compound  symmetry  functional  result
Si3C2  Imm2  GGA-PBEsol  cell volume V 235.3 Å³; number of formula units Z 4
Al3 As1 Sb2  P3m1  PBE+D3  volume of the conventional unit cell 165.5 Å³; number of atoms in the cell 6
Ba2TiSnO6  P4/mmm  r²SCAN  unit-cell volume 134.7 Å³; number of atoms in the cell 10
Bi8 Te9  R$\bar{3}$m  r2SCAN+D3(BJ)  volume of the conventional unit cell (hexagonal axes, 51 atoms) 1782 Å³; volume per atom 34.95 Å³
Li1 O8 P3  C2/m  mBEEF  unit cell volume 279.3 Å³; number of atoms in the cell 24
boron phosphide (BP)  P6$_3$/mmc  DFT-LDA  cell volume (4 atoms) 62.17 Å³
chalcopyrite copper gallium sulfide  I$\bar{4}$2d  r²SCAN  unit-cell volume 297.4 Å³; number of atoms in the cell 16; volume per atom 18.59 Å³
Mo1 Se2 Ta1 Te2  P3m1  BEEF-vdW  unit cell volume 152.3 Å³; number of formula units Z 1
O4 Th1 U1  I4/mcm  r²SCAN  unit cell volume 340.8 Å³; number of formula units Z 4
α-tungsten trioxide  P4/nmm  GGA-PBEsol  volume of the conventional unit cell (8 atoms) 111.5 Å³
manganese arsenide (MnAs)  Fm$\bar{3}$m  DFT-LDA  unit cell volume 122.2 Å³; number of formula units Z 4
MgPt3  Fmmm  EAM (force field)  volume of the unit cell (16 atoms) 249.5 Å³